Formula	Symmetry	Theory	Result
RbSeO₂F	P2₁/m, monoclinic	hybrid DFT (HSE06)	computed smallest direct band-gap energy E_g,dir 4.97 eV
Rb₃(CN)₂Br	P-3m1, trigonal	hybrid DFT (HSE06)	computed smallest direct band-gap energy E_g,dir 6.62 eV
PbBi₂S₄	R-3m, rhombohedral	DFT (r2SCAN)	computed smallest direct band-gap energy E_g,dir 1.29 eV
BaAgCuGeSe₄	I-4, tetragonal	hybrid DFT (HSE06)	computed smallest direct band-gap energy E_g,dir 1.59 eV
ordered Rb₀.₅K₀.₅SiH₃	R-3m, rhombohedral	hybrid DFT (HSE06)	computed smallest direct band-gap energy E_g,dir 3.60 eV
Sc(CO3)F	Pmma	hybrid DFT (HSE06)	computed smallest direct band-gap energy E_g,dir 5.93 eV; mass per unit volume 2.64 g/cm^3; E_compound − E_competing phases -66 meV/atom
SbAsO₃	P2₁/c, monoclinic	DFT (PBE)	computed smallest direct band-gap energy E_g,dir 3.76 eV
YbBeO₂	I-42d, tetragonal	hybrid DFT (HSE06)	computed smallest direct band-gap energy E_g,dir 3.06 eV